First-principles data

Crystal; Space group; Functional; Result
strontium tungsten oxide (SrWO4); I41/amd; r2SCAN; "cell volume V 408.6 Å³; number of atoms in the cell 24; volume per atom 17.03 Å³"
C14H11N3S; C2; r2SCAN+rVV10; cell volume V (116 atoms) 1148 Å³
Si35C37; P3m1; HSE06; "cell volume V (Z = 1) 730.1 Å³; volume per atom 10.14 Å³"
LiZnGe; P-6m2; r2SCAN; "cell volume V 144.8 Å³; number of atoms in the cell 9"
LuOH; R-3m; AM05; "cell volume V (hexagonal axes) 208.6 Å³; number of formula units Z 6"
BeWN2; Pnnm; r2SCAN; "cell volume V 142.4 Å³; number of atoms in the cell 16"
Zr7B10S2; P-3m1; r2SCAN; "cell volume V (Z = 1) 223.2 Å³; volume per atom 11.75 Å³"
NaLiS2; C2/m; PBEsol; "cell volume V 146.3 Å³; number of formula units Z 2; volume per atom 18.29 Å³"
PtRhNiAl3; I4/mmm; PBEsol; cell volume V (Z = 4) 313.2 Å³
InGaSTe; Pm; AM05; cell volume V (8 atoms) 238.4 Å³
Cd5S2Te3; R-3m; PET-OMAD-S (machine-learned potential); "cell volume V (hexagonal axes) 719.2 Å³; number of formula units Z 3; volume per atom 23.97 Å³"
Hf2ZrCN; R3m; PET-MAD-S 1.6 (machine-learned potential); "cell volume V (hexagonal axes, 15 atoms) 220.9 Å³; volume per atom 14.73 Å³"
Mg2LaYNi4Ga4; C2/m; vdW-DF3-opt2; cell volume V (24 atoms) 410.1 Å³
orthorhombic tridymite (silicon dioxide); C2221; Vashishta (force field); "cell volume V 344.9 Å³; number of atoms in the cell 24"
dilithium cuprate (Li2CuO2); C2/m; r2SCAN; cell volume V (Z = 2) 91.90 Å³
Sc2IrAg; Fm-3m; r2SCAN+rVV10; cell volume V (Z = 4) 284.2 Å³